formula; space group; method; me* (DOS) [m_e]; effective conduction band density of states (300 K) [cm⁻³]; gap to the next-higher conduction band in the same spin channel [eV]; separation between Ec↑ and Ec↓ [eV]; hole eff. mass [m_e]; effective hole mass in the layer plane [m_e]
triclinic C18H26N2O20Yb2; P-1; r²SCAN+rVV10; 22; 2.5e+21; 0.00; 2.49; 36; 35